Simulation summary

Compound & Space group & Method & E_f [eV/atom] \\
\hline
WMn4Ru & F-43m & r2SCAN & 0.14 \\